Na1 Nb1 O6 W1 (P-421m) was studied in DFT-HSE06, where its cell volume V equals 223.8 Å³ and its number of atoms in the cell equals 18.

Within r²SCAN+rVV10, P2 Rh1 W3 (I-4m2) is found to have a conventional cell volume (12 atoms) of 175.4 Å³.

rock-salt NbC (Fm-3m) was studied in DFT (LDA), where its unit cell volume (8 atoms) equals 86.10 Å³.

Within LAK, rock-salt LiCl (Fm-3m) is found to have a unit-cell volume of 133.1 Å³, a number of formula units Z of 4 and a volume per atom of 16.64 Å³.

VNi (I41/amd) was studied in r²SCAN+rVV10, where its unit cell volume (8 atoms) equals 94.80 Å³ and its volume per atom equals 11.85 Å³.

Within DFT-PBEsol, C2 Ge1 In1 Re6 (P4/mmm) is found to have a unit cell volume of 136.6 Å³ and a number of atoms in the cell of 10.

Within rVV10, C2H3N (P21/c) is found to have a unit-cell volume of 233.6 Å³ and a number of atoms in the cell of 24.

Bi1 K1 Te2 (Fd-3m) was studied in DFT-r2SCAN, where its unit cell volume equals 2361 Å³ and its number of formula units Z equals 16.

Within DFT-PBEsol, AuCu3-type YTl3 is found to have a unit cell volume (4 atoms) of 102.2 Å³ and a volume per atom of 25.55 Å³.

K1 N6 Na1 (P4/mcc) was studied in DFT-r2SCAN, where its unit cell volume (16 atoms) equals 228.6 Å³ and its volume per atom equals 14.29 Å³.

Within DFT-r2SCAN, C6 Hf1 Ta6 V2 (Immm) is found to have a cell volume of 377.9 Å³ and a number of formula units Z of 2.

Within DFT-r2SCAN, CdReO4F (C2/m) is found to have a unit cell volume of 466.8 Å³ and a number of atoms in the cell of 28.